formula  space group  system  method  remark  result
C19H11NO2  Pc  -  r2SCAN with spin–orbit coupling  -  r2SCAN gap with the coupling 1.64 eV
Ca13 In14  C2/m  -  r2SCAN  -  plasma frequency 1.32 eV; rms Fermi velocity 2.02 ×10⁵ m/s; resistivity times mean free path 62.9 ×10⁻¹⁶ Ω m²; lowest plasma frequency 1.15 eV; highest plasma frequency 1.45 eV; resistivity times mean free path along best axis 52.2 ×10⁻¹⁶ Ω m²
Ga3 Rh2 Ru1 Zr3  P-62m  99Ru Mössbauer spectroscopy  r2SCAN  -  isomer shift against Ru metal (Ru) -0.36 mm/s; quadrupole coupling (Ru) 1.29 mm/s; field gradient Vzz (Ru) 16.6 ×10²¹ V/m²; field gradient's asymmetry (Ru) 0.00
NiSi2(111)/Ru7B3(0001) stack  -  -  r2SCAN+rVV10  -  work of separation 4.67 J/m²; shortest distance across 2.40 Å; contact potential -0.167 eV
SbP5  P21/m  -  r2SCAN  -  states at the Fermi level per eV per atom of its element (Sb 5s) 0.013; states at the Fermi level per eV per atom of its element (Sb 5p) 0.16; states at the Fermi level per eV per atom of its element (P 3p) 0.064
stannite Cu2HgGeTe4  I-42m  -  Boltzmann equation in r2SCAN+rVV10  -  share of the lattice thermal conductivity that is tunnelling between modes at 300 K by the Boltzmann equation in r2SCAN 3.00 %; mean width of the phonons, as a share of their frequency, at 300 K by the Boltzmann equation in r2SCAN 2.13 %
elemental nitrogen (N)  Cmcm  -  r2SCAN+D3(BJ)  doubtful  hole mass (harmonic mean over directions) 5.722 m_e
Al2 As4 Ga3 Sb1  R3m  -  vdW-DF-cx  doubtful: it includes the strain energy of another functional's geometry  formation energy -0.3 eV per atom
Au1 Rh1 Se2  R-3m  -  r2SCAN  -  mean electron effective mass 0.30 electron masses
ScIn2N3  Cmc21  -  r2SCAN  -  lowest optical phonon at the zone centre (negative if imaginary) 72.69 cm⁻¹; mean lattice thermal conductivity at 300 K 43.88 W/(m K); mean lattice thermal conductivity at 300 K with a single isotope of each element 44.08 W/(m K)
GaAsSb (Sb fraction 0.9375)/InAlAs (In fraction 0.75) interface grown on InP(001)  -  -  HSE06 with spin–orbit coupling  -  electron barrier from the first layer into the second -0.668 eV; hole barrier from the first layer into the second 0.858 eV; computed first layer's gap 0.688 eV; computed second layer's gap 0.878 eV
LaY4Al  P4/mmm  -  r2SCAN  -  volume 31 Å³ per atom
Zr(C2O4)(OH)2  C2/c  at 300 K  r2SCAN  -  isochoric heat capacity 2.27 MJ/(m³ K)
C8H11ClN4S  P-1  -  r2SCAN+rVV10  -  distance to the next valence band 0.30 eV
B1 Pd3 Pt1  Immm  -  r2SCAN  -  shear modulus 41.1 GPa; Young's modulus 115 GPa; Poisson ratio 0.40; density 12.7 g/cm³; hydrostatic bulk modulus 190 GPa; universal anisotropy index 0.50
GdTa0.375Nb0.625O4  C2/c  random alloy  r2SCAN  -  volume 13 Å³ per atom
boron nitride (BN)  P63/mmc  copper diffusing interstitially, hexagonal, neutral, unpaired electrons: 1  HSE06  -  migration barrier (within the (0 0 1) plane) 0.20 eV
Cr1 Mo1 O8 Sr4  C2/m  at 600 K  r2SCAN+U  -  frequency below which heat is carried in 100 nm grains (50%) 84 cm-1; frequency below which heat is carried in 100 nm grains (90%) 409 cm-1
C8H4N2  P21/c  -  r2SCAN+D3(BJ)  -  hole mass (harmonic mean over directions) 1.929 m_e
Rb2CoPdO4  Amm2  -  r2SCAN+U  -  energy above hull 77 meV/atom; density 4.06 g/cm³
FrTl2Cl3  I4/mmm  (100) surface, 9.4 Å film  mBEEF  -  surface ionization energy 5.8 eV
monoclinic hafnium dioxide  P21/c  complex formed by aluminum replacing hafnium and an interstitial lithium atom  HSE06  -  binding energy (positive if they attract) (Fermi level at mid-gap) 1.16 eV; binding energy (positive if they attract) (between neutral defects) 5.75 eV
Cr1 Ga1 O6 Pd1  P42nm  -  r2SCAN  -  gap slope with pressure 1.1 meV/GPa; computed gap slope with log volume -0.26 eV; computed least direct gap slope with log volume -0.24 eV; log moment slope with log volume 1.64; hydrostatic bulk modulus 230 GPa
Ag1 Cd1 In1 Se3  Cm  interstitial hydrogen atom  r2SCAN+rVV10 with HSE06 band edges  -  transition level above valence band (+1/0) 0.73 eV; transition level below conduction band (+1/0) 0.01 eV